Computed values

r²SCAN gives Au5Ga2Sn2 [C2/m] a Fermi-level density of states of 0.39 per eV per atom.
r²SCAN gives Zr3Ni2Ga6 [Pmmn] a Fermi-level density of states of 0.38 per eV per atom.
r²SCAN gives Ba2PtInO6 [R-3m] a Fermi-level density of states of 0.48 per eV per atom.
r²SCAN gives V6FeRu [Cmmm] a Fermi-level density of states of 0.58 per eV per atom.
r²SCAN predicts that SrAu4Sn6 [I-42m] has a Fermi-level density of states of 0.28 per eV per atom.
r²SCAN gives Sr6Ag3Ge5 [Cm] a Fermi-level density of states of 0.42 per eV per atom.
r²SCAN gives Au3Zn7 [C2/m] a Fermi-level density of states of 0.23 per eV per atom.
r²SCAN predicts that Cr4Ni15Ga [P4/mmm] has a Fermi-level density of states of 1.01 per eV per atom.
r2SCAN+rVV10 predicts that YbAgSe2 [P212121] has a Fermi-level density of states of 0.62 per eV per atom.
r²SCAN predicts that Ni8Sn2Ge [Immm] has a Fermi-level density of states of 0.56 per eV per atom.
r²SCAN predicts that Cu6AuZn12 [R-3] has a Fermi-level density of states of 0.23 per eV per atom.
r²SCAN predicts that IrCu3 [R-3m] has a Fermi-level density of states of 0.51 per eV per atom.
r2SCAN+rVV10 gives Ca5Ag2Bi5 [C2/m] a Fermi-level density of states of 0.28 per eV per atom.
r²SCAN gives La6Ge2C [P21/c] a Fermi-level density of states of 0.50 per eV per atom.
r²SCAN predicts that Ti2TaGe2 [P4/mbm] has a Fermi-level density of states of 0.43 per eV per atom.
r²SCAN predicts that Mg4Au5Zn [P4/mmm] has a Fermi-level density of states of 0.26 per eV per atom.
r²SCAN gives SrAu5Si2 [Immm] a Fermi-level density of states of 0.29 per eV per atom.
r²SCAN predicts that MnNi4Si [C2/m] has a Fermi-level density of states of 0.48 per eV per atom.
r²SCAN gives Yb2Fe12P7 [P-6] a Fermi-level density of states of 0.58 per eV per atom.
r²SCAN gives ScV5Si5 [C2/m] a Fermi-level density of states of 0.53 per eV per atom.
r²SCAN predicts that Zr2Pt2Au [P4/mbm] has a Fermi-level density of states of 0.61 per eV per atom.
r²SCAN gives Nb3S5 [P1] a Fermi-level density of states of 0.086 per eV per atom.
r²SCAN gives Pd8Ga [I4/mmm] a Fermi-level density of states of 0.78 per eV per atom.
r²SCAN predicts that YNi2Sn2 [I4/mmm] has a Fermi-level density of states of 0.63 per eV per atom.
r²SCAN predicts that Ti2PtGa [P4/mmm] has a Fermi-level density of states of 0.73 per eV per atom.
r²SCAN predicts that Mn2Co4Ga2C [I4/mmm] has a Fermi-level density of states of 0.20 per eV per atom.
r²SCAN predicts that Ta3GaSi [Cmmm] has a Fermi-level density of states of 0.29 per eV per atom.
r²SCAN predicts that La4Ga2C [I4/mmm] has a Fermi-level density of states of 0.12 per eV per atom.
r²SCAN gives A15 Ti3Ir [Pm-3n] a Fermi-level density of states of 0.94 per eV per atom.
r²SCAN predicts that TiZn [Pmma] has a Fermi-level density of states of 0.56 per eV per atom.
r²SCAN gives Fe4Rh [C2/m] a Fermi-level density of states of 0.42 per eV per atom.
r²SCAN predicts that V3Mn8Ga [P3m1] has a Fermi-level density of states of 0.72 per eV per atom.